## ZrF4 in Ccce
r2SCAN+D3(BJ) results
unit cell volume: 243.1 Å³
number of formula units Z: 4
volume per atom: 12.16 Å³